r2SCAN+U gives NiVO3 (P-1) a rms displacement at 298 K (O, a) of 0.067 Å, a rms displacement at 298 K (O, b) of 0.069 Å and a rms displacement at 298 K (O, c) of 0.072 Å.
r2SCAN+rVV10 predicts that AgHg2InS4 (I-42m) has a rms displacement at 298 K (Ag, c) of 0.194 Å, a rms displacement at 298 K (Ag, perpendicular to c) of 0.201 Å, a rms displacement at 298 K (Hg, c) of 0.205 Å, a rms displacement at 298 K (Hg, perpendicular to c) of 0.193 Å, a rms displacement at 298 K (In, c) of 0.123 Å and a rms displacement at 298 K (In, perpendicular to c) of 0.133 Å.
r2SCAN+U predicts that La2CoFeO6 (R-3) has a rms displacement at 298 K (La, c) of 0.073 Å, a rms displacement at 298 K (La, perpendicular to c) of 0.070 Å, a rms displacement at 298 K (Co, c) of 0.052 Å, a rms displacement at 298 K (Co, perpendicular to c) of 0.052 Å, a rms displacement at 298 K (Fe, c) of 0.060 Å and a rms displacement at 298 K (Fe, perpendicular to c) of 0.060 Å.
r2SCAN predicts that lanarkite (Pb2O(SO4)) has a rms displacement at 298 K (O, a) of 0.145 Å, a rms displacement at 298 K (O, b) of 0.171 Å and a rms displacement at 298 K (O, c) of 0.164 Å.
r2SCAN gives Fe5Ni4 (I4/mmm) a rms displacement at 298 K (Fe, c) of 0.069 Å, a rms displacement at 298 K (Fe, perpendicular to c) of 0.072 Å, a rms displacement at 298 K (Ni, c) of 0.073 Å and a rms displacement at 298 K (Ni, perpendicular to c) of 0.074 Å.
r2SCAN predicts that Zr2CN (P4/mmm) has a rms displacement at 298 K (Zr, c) of 0.051 Å, a rms displacement at 298 K (Zr, perpendicular to c) of 0.053 Å, a rms displacement at 298 K (C, c) of 0.060 Å, a rms displacement at 298 K (C, perpendicular to c) of 0.061 Å, a rms displacement at 298 K (N, c) of 0.060 Å and a rms displacement at 298 K (N, perpendicular to c) of 0.063 Å.
r2SCAN+U predicts that Ba3Zr2MoO9 (C2/m) has a rms displacement at 298 K (Mo, a) of 0.051 Å, a rms displacement at 298 K (Mo, b) of 0.052 Å, a rms displacement at 298 K (Mo, c) of 0.052 Å, a rms displacement at 298 K (O, a) of 0.090 Å, a rms displacement at 298 K (O, b) of 0.091 Å and a rms displacement at 298 K (O, c) of 0.091 Å.
r2SCAN+rVV10 gives Ge2SiAs3 (C2/m) a rms displacement at 298 K (As, a) of 0.117 Å, a rms displacement at 298 K (As, b) of 0.096 Å and a rms displacement at 298 K (As, c) of 0.108 Å.
r2SCAN gives Ca3WO6 (R-3) a rms displacement at 298 K (Ca, c) of 0.082 Å, a rms displacement at 298 K (Ca, perpendicular to c) of 0.075 Å, a rms displacement at 298 K (W, c) of 0.065 Å, a rms displacement at 298 K (W, perpendicular to c) of 0.061 Å, a rms displacement at 298 K (O, c) of 0.087 Å and a rms displacement at 298 K (O, perpendicular to c) of 0.081 Å.
r2SCAN+rVV10 predicts that ordered Ba3As0.5P1.5 (R3) has a rms displacement at 298 K (Ba, c) of 0.166 Å, a rms displacement at 298 K (Ba, perpendicular to c) of 0.154 Å, a rms displacement at 298 K (As, c) of 0.167 Å, a rms displacement at 298 K (As, perpendicular to c) of 0.152 Å, a rms displacement at 298 K (P, c) of 0.157 Å and a rms displacement at 298 K (P, perpendicular to c) of 0.143 Å.
r2SCAN+U predicts that LaMo3(BO3)4 (R32) has a rms displacement at 298 K (La, c) of 0.088 Å, a rms displacement at 298 K (La, perpendicular to c) of 0.086 Å, a rms displacement at 298 K (Mo, c) of 0.079 Å, a rms displacement at 298 K (Mo, perpendicular to c) of 0.062 Å, a rms displacement at 298 K (B, c) of 0.091 Å and a rms displacement at 298 K (B, perpendicular to c) of 0.073 Å.
r2SCAN predicts that double perovskite LiPr2OsO6 has a rms displacement at 298 K (Os, a) of 0.060 Å, a rms displacement at 298 K (Os, b) of 0.062 Å, a rms displacement at 298 K (Os, c) of 0.059 Å, a rms displacement at 298 K (O, a) of 0.084 Å, a rms displacement at 298 K (O, b) of 0.085 Å and a rms displacement at 298 K (O, c) of 0.082 Å.